r²SCAN gives Li2Zn4O5 in Pnnm a Fröhlich αe of 1.20, an electron Fröhlich polaron binding energy E_pol of 78.8 meV, a large-polaron mass m_pol (electrons) of 0.359 m₀, a dimensionless Fröhlich parameter α (holes) of 3.43, a large-polaron binding energy Ep (holes) of 228.2 meV and an average LO phonon energy of 65 meV.